At the r²SCAN level, PaH2Te (space group Pmmn, orthorhombic) shows a ΔE_f of -0.76 eV atom⁻¹.
According to a thermal average over PBEsol's bands (fitted to HSE06's, with spin-orbit coupling), CsAuTe (space group Pmma) (carriers: electrons) has an electron conductivity effective mass (HSE06) of 0.327 m0.
According to HSE, a rhodium-for-cobalt substitution (Rh_{Co}) (site 1 of 2) in intermetallic Sc4FeCo3 (space group I4/mmm, tetragonal) (1 in 12) has a density of states within about 0.4 eV of the Fermi energy of 0.300 states/eV per atom.
According to DSH, C7H8N4Te (space group P21, monoclinic) has a theoretical minimum vertical band gap of 3.390 eV.
According to r²SCAN, ErPdHg (space group P-62m) has a r2SCAN electron-phonon resistivity at room temperature in the lowest-resistivity direction of 44.52 uOhm cm, a ratio of the largest to the smallest principal resistivity calculated with r2SCAN of 1.10, a phonon-limited resistivity at 77 K from the Ziman formula (r2SCAN) of 10.45 uOhm cm, a phonon-limited temperature coefficient of resistivity α (r2SCAN, 300 K) of 0.341 % per K, an electron momentum relaxation time at room temperature (Drude model) of 7.3 fs and a plasma energy ħω_p (r2SCAN) of 3.76 eV.
According to r²SCAN, Hf4PtAg (space group P4/mmm) has a mean imaginary dielectric constant ε₂ due to interband transitions at wavelengths of 800 to 2500 nm of 35.
At the rVV10 level, the lead tin sulfide PbSnS2 (space group Amm2, orthorhombic) (+2% biaxial strain in the (001) plane, other dimensions held) (remark: doubtful) shows a theoretical minimum vertical band gap of 0.842 eV.
According to GFN1-xTB (tight binding), Ga4PAs2Sb (space group R3m, rhombohedral) has a C44 of 23.12 GPa, an isotropic Poisson ratio (VRH) of 0.324, a hardness (Vickers, empirical estimate) of 3.560 GPa, a polycrystalline P-wave velocity of 4.312 km/s, a transverse elastic wave velocity in the polycrystal of 2.202 km/s and a θ_D from the mean sound velocity of 251.8 K.
According to r²SCAN, the barium holmium tantalum oxide Ba2HoTaO6 (space group I4/m, tetragonal) (remark: 4f levels left out) has an E_above_hull of 0.0 meV/atom, a density of 7.94 g/cm³ and a DFT+SOC formation energy of -3.486 eV atom⁻¹.
At the r2SCAN+rVV10 level, C15H12Cl2N2 (space group P-1, triclinic) shows a mean Bader charge on carbon atoms of 0.13 e, a mean Bader charge on hydrogen atoms of 0.06 e, a mean Bader charge on nitrogen atoms of -1.12 e and a mean Bader charge on chlorine atoms of -0.26 e.
At the r2SCAN+rVV10 level, C5H4INO (space group P21/c) shows an E_above_hull of 331 meV/atom, a cohesive energy per atom of 4.84 eV atom⁻¹, a density of 2.39 g/cm³ and a DFT+SOC formation energy of -0.090 eV atom⁻¹.
According to MACE-MPA-0 (machine-learned potential), the scandium copper sulfide ScCuS2 (space group P3m1, trigonal) has a bulk elastic modulus of 85 GPa.
According to r2SCAN+D3(BJ), Sn2HfS3Se3 (space group P3m1, trigonal) has a volume per atom of 24.3 Å3/atom.
At the r²SCAN level, intermetallic Ni3Cu (space group Imm2, orthorhombic) (remark: metallic, and in good metals electrons carry most of the heat) shows a bulk-to-shear modulus ratio of 2.60, a P-wave velocity V_P of 5.76 km/s, a v_t of 2.90 km/s, a v_m of 3.26 km/s, a Debye temperature θ_D of 440 K and a minimal lattice thermal conductivity (k_min) of 1.3 W/(m·K).
At the r²SCAN level, CaZn4 (space group I4/mmm) shows a bulk resistivity at room temperature of 12.0 uOhm cm.
At the r²SCAN level, intermetallic Ag3Ga (space group Pmmn, orthorhombic) shows an unscreened intraband plasma energy of 7.67 eV, a minimum Drude plasma frequency over polarization directions of 7.24 eV, a plasmonic quality factor −ε_1/ε_2 at 633 nm of 1.7, a solar-weighted absorptance of an optically thick sample of 21 %, a visible transmittance T_vis at a film thickness of 10 nm of 37 % and a hyperbolic bandwidth of 0.00 eV.
According to SOGGA, the iron cobalt sulfide FeCoS2 (space group P-4m2, tetragonal) (on the lattice of MnCoS2) has a density of states within about 0.2 eV of the Fermi energy of 0.460 states/eV per atom and an average Fermi velocity of 3.580 10⁵ m/s.
At the r²SCAN level, a (010) slab of sodium copper sulfide NaCuS2 (space group Pnnm, orthorhombic) shows a surface IP of 6.23 eV.
At the r²SCAN level, the chromium tin nitride Cr3SnN (space group P-4m2, tetragonal) shows a G of 45 GPa and a Young modulus of 119 GPa.
According to r2SCAN shifted to the HSE06 gap, the silver neptunium oxide AgNpO4 (space group P21/c, monoclinic) has a theoretical absorption threshold measured from the band-gap energy of 0.11 eV, a direct absorption onset at α = 10 μm⁻¹ of 2.40 eV, a coefficient of direct absorption for 589 nm light of 1.4 per μm and a limiting efficiency of a 0.5-micrometre-thick solar cell based on the direct absorption spectrum of 18.2 %.
According to r2SCAN+rVV10, Ba2Ge2Se5 (space group Pnma, orthorhombic) (at 600 K) has a κ_L along a of 0.58 W/(m·K), a LTC along the b-axis of 0.52 W/(m·K) and a c-axis lattice thermal conductivity of 0.56 W/(m·K).
At the GGA-PBEsol level, the magnesium cadmium zinc telluride MgCdZn4Te6 (space group P3m1, trigonal) (remark: without LO-TO splitting) shows a maximum zone-center phonon frequency (no LO-TO splitting) of 283 cm-1.
According to r²SCAN, GdFe2Ge2 (space group I4/mmm) has a PDOS(E_F) of gadolinium 5d orbitals per eV per atom of Gd of 0.34, a PDOS(E_F) of gadolinium 4f orbitals per eV per atom of Gd of 0.021, a PDOS(E_F) of iron 3d orbitals per eV per atom of Fe of 0.47, a PDOS(E_F) of germanium 4s orbitals per eV per atom of Ge of 0.015 and a PDOS(E_F) of germanium 4p orbitals per eV per atom of Ge of 0.14.
According to r2SCAN+rVV10 with HSE06 band edges, a native selenium interstitial (Se_{i}) in Cd4SeS3 (space group Pmn21, orthorhombic) has a number of singly occupied orbitals in the +2 charge state of 0.00, a number of singly occupied orbitals in the +1 charge state of 1 and a number of singly occupied orbitals in the 0 charge state of 0.00.